Formula; Symmetry; Theory; Unit cell volume [Å³]; Number of formula units Z; Volume per atom [Å³]
BaMgAsH; P4/nmm, no. 129; r²SCAN; 185.2; 2; 23.15